compound & symmetry & functional & remark & result \\
\hline
Gd2Co2Al & Immm, No. 71 & r2SCAN meta-GGA & - & net moment per formula unit 13.0 μB \\
FeCo4Si & C2/m, No. 12 & r2SCAN meta-GGA & another spin order may be lower & total magnetic moment per formula unit 8.66 μ_B \\
NaAgRuCl6 & P312 & DFT (PBEsol) & another spin order may be lower & total spin moment 2.00 μB/formula unit \\
TlMgCl3 & P63/mmc & r²SCAN+rVV10 & - & net magnetic moment 0.00 μB per formula unit \\